According to SevenNet-l3i5 (machine-learned potential), SnNi₂Pd (space group Fm-3m, No. 225) has a volume of the unit cell (Z = 4) of 226.7 Å³ and a volume per atom of 14.17 Å³.

At the PET-MAD-S 1.6 (machine-learned potential) level, NbTiSi₂ (space group P4/mmm, No. 123) shows a volume of the unit cell (4 atoms) of 66.07 Å³ and a volume per atom of 16.52 Å³.

At the r2SCAN meta-GGA level, Cs₃VO₅ (space group P2₁2₁2₁, No. 19) shows a volume of the unit cell of 816.8 Å³, a number of atoms in the cell of 36 and a volume per atom of 22.69 Å³.

At the r2SCAN meta-GGA level, ReNa₂O₄ (space group Fd-3m, No. 227) shows a volume of the unit cell of 749.8 Å³ and a number of formula units Z of 8.

According to r2SCAN meta-GGA, SnHgSeTe (space group P3m1, No. 156) has a volume of the unit cell (Z = 3) of 417.7 Å³.

At the vdW-DF-C09 level, WHfTiC₃ (space group Imm2, No. 44) shows a volume of the unit cell (12 atoms) of 129.8 Å³.

At the r2SCAN+D4 level, LaTeI (space group Pnma, No. 62) shows a volume of the unit cell of 467.9 Å³ and a number of atoms in the cell of 12.

According to r2SCAN meta-GGA, strontium carbonate (space group C2/m, No. 12) has a volume of the unit cell of 269.4 Å³ and a number of formula units Z of 4.

According to DFT (PBE), Al₃GaIn₂As₆ (space group Cm, No. 8) has a volume of the unit cell (Z = 2) of 610.5 Å³ and a volume per atom of 25.44 Å³.

According to PBE+U, Pb2SeTe (space group P-4m2) has a volume of the unit cell of 179.1 Å³ and a number of atoms in the cell of 4.

According to r2SCANh, LuBa₃LiSi₂N₆ (space group Cc, No. 9) has a volume of the unit cell (52 atoms) of 861.6 Å³.

At the PET-OMAD-S (machine-learned potential) level, NbW₅Ta₆ (space group Immm, No. 71) shows a volume of the unit cell of 400.7 Å³, a number of formula units Z of 2 and a volume per atom of 16.70 Å³.

At the optB88-vdW level, C15 ZrV2 (space group Fd-3m) shows a volume of the unit cell (24 atoms) of 397.4 Å³.

At the MACE-MPA-0+D3(BJ) (machine-learned potential) level, Al6WO12 (space group R-3) shows a volume of the unit cell (hexagonal axes) of 522.9 Å³, a number of atoms in the cell of 57 and a volume per atom of 9.174 Å³.

At the r2SCAN meta-GGA level, Al₁₀Ga₄O₁₇ (space group R-3m, No. 166) shows a volume of the unit cell (hexagonal axes, 93 atoms) of 966.3 Å³.

At the PET-MAD-S 1.6 (machine-learned potential) level, rhombohedral Ni₇La₂ shows a volume of the unit cell (hexagonal axes) of 788.4 Å³ and a number of formula units Z of 6.

According to PET-OMat-S (machine-learned potential), AlGa₂As₃ (space group Cm, No. 8) has a volume of the unit cell (Z = 4) of 569.3 Å³.

At the r2SCAN meta-GGA level, WZr₂C₃ (space group P-3m1, No. 164) shows a volume of the unit cell of 71.94 Å³ and a number of formula units Z of 1.

At the DFT (PBE) level, CoFe₂Mn (space group Fm-3m, No. 225) shows a volume of the unit cell (Z = 4) of 182.2 Å³ and a volume per atom of 11.39 Å³.

According to PET-OMAD-S (machine-learned potential), dibarium nitride (space group R-3m, No. 166) has a volume of the unit cell (hexagonal axes, Z = 3) of 309.0 Å³ and a volume per atom of 34.33 Å³.

At the HSE06 hybrid DFT level, CuAgSbO3 (space group Pc) shows a volume of the unit cell of 327.9 Å³, a number of formula units Z of 4 and a volume per atom of 13.66 Å³.

At the DFT (PBE) level, C15 CaAl2 (space group Fd-3m) shows a volume of the unit cell (Z = 8) of 514.7 Å³.

According to DFT-LDA, Sn₂CuAu (space group P3m1, No. 156) has a volume of the unit cell (12 atoms) of 238.3 Å³ and a volume per atom of 19.86 Å³.

At the r2SCAN meta-GGA level, RuWHfC (space group P-6m2, No. 187) shows a volume of the unit cell of 110.3 Å³ and a number of formula units Z of 2.